Computed values

Compound; Space group; Case; Theory; Result
Mn7Pd9; #139; -; GGA-PBEsol; "mean density of states in a window of roughly ±0.4 eV centred on E_F 0.480 states/eV per atom; spin polarization around the Fermi energy 12.89 %; max. atomic spin moment m_s 3.824 μ_B"
V6Ge2P; P31m; neutral V vacancy (14-fold site), 27-atom cell; r²SCAN; mean density of states in a window of roughly ±0.4 eV centred on E_F 0.744 states/eV per atom
USi3; Pm-3m; Zr substituting for U, 1 in 8; HSE06; mean density of states in a window of roughly ±0.4 eV centred on E_F 0.460 states/eV per atom
Ba2Ti2O5; #123; neutral titanium vacancy defect (Vac_Ti), supercell size: 36 atoms; HLE17; mean density of states in a window of roughly ±0.4 eV centred on E_F 0.374 states/eV per atom